First-principles data

When In2AlGaS4 [P1] (on the lattice of In2AlGaSe4) is calculated with PBE0, the theoretical minimum direct energy gap is 2.729 eV.